1. BaCd2 (Imma): r²SCAN energy above hull 0.0 meV/atom, cohesive energy 1.77 eV/atom, states at Fermi level 0.58 per eV per atom, unenhanced Sommerfeld coefficient 4.11 mJ/(mol K²), density 6.29 g/cm³
2. SrAgAu2Al2 (P-3m1): r²SCAN energy above hull 29 meV/atom, cohesive energy 3.67 eV/atom, states at Fermi level 0.26 per eV per atom, unenhanced Sommerfeld coefficient 3.66 mJ/(mol K²), density 8.41 g/cm³, formation energy with spin-orbit coupling -0.572 eV/atom
3. LaFe12O19 (Cmcm): r2SCAN+U energy above hull 33 meV/atom, states at Fermi level 0.25 per eV per atom, unenhanced Sommerfeld coefficient 18.9 mJ/(mol K²), density 5.33 g/cm³
4. Pt3Pb2Se2 (Cmcm): r²SCAN energy above hull 0.0 meV/atom, cohesive energy 4.39 eV/atom, states at Fermi level 0.20 per eV per atom, unenhanced Sommerfeld coefficient 3.36 mJ/(mol K²), density 11.9 g/cm³, formation energy with spin-orbit coupling -0.352 eV/atom
5. La2NiPtN (P4/mmm): r²SCAN energy above hull 112 meV/atom, cohesive energy 5.62 eV/atom, states at Fermi level 0.64 per eV per atom, unenhanced Sommerfeld coefficient 7.50 mJ/(mol K²), density 9.20 g/cm³, formation energy with spin-orbit coupling -1.008 eV/atom
6. Ag5SiTe6 (C2/m): r2SCAN+rVV10 energy above hull 52 meV/atom, cohesive energy 3.00 eV/atom, states at Fermi level 0.44 per eV per atom, unenhanced Sommerfeld coefficient 12.5 mJ/(mol K²), density 7.58 g/cm³, formation energy with spin-orbit coupling -0.021 eV/atom
7. BiPdSnO6 (P-31c): r²SCAN energy above hull 106 meV/atom, cohesive energy 4.04 eV/atom, states at Fermi level 0.39 per eV per atom, unenhanced Sommerfeld coefficient 8.19 mJ/(mol K²), density 7.74 g/cm³, formation energy with spin-orbit coupling -1.018 eV/atom
8. Sr2Au3Sn4Bi (P-4m2): r²SCAN energy above hull 99 meV/atom, cohesive energy 3.37 eV/atom, states at Fermi level 0.35 per eV per atom, unenhanced Sommerfeld coefficient 8.4 mJ/(mol K²), density 8.86 g/cm³, formation energy with spin-orbit coupling -0.448 eV/atom
9. Hf4Ti2Ge3C3 (C2/c): r²SCAN energy above hull 33 meV/atom, cohesive energy 6.66 eV/atom, states at Fermi level 0.38 per eV per atom, unenhanced Sommerfeld coefficient 10.7 mJ/(mol K²), density 9.83 g/cm³, formation energy with spin-orbit coupling -0.883 eV/atom
10. CaYNi2P2 (P-3m1): r²SCAN energy above hull 0.0 meV/atom, cohesive energy 4.91 eV/atom, states at Fermi level 0.27 per eV per atom, unenhanced Sommerfeld coefficient 3.84 mJ/(mol K²), density 4.95 g/cm³
11. Ag4Si (P-421c): r²SCAN energy above hull 107 meV/atom, cohesive energy 3.12 eV/atom, states at Fermi level 0.08 per eV per atom, unenhanced Sommerfeld coefficient 0.95 mJ/(mol K²), density 8.69 g/cm³
12. La3MgO (Pmmm): r2SCAN+rVV10 energy above hull 96 meV/atom, cohesive energy 4.71 eV/atom, states at Fermi level 0.88 per eV per atom, unenhanced Sommerfeld coefficient 10.40 mJ/(mol K²), density 5.61 g/cm³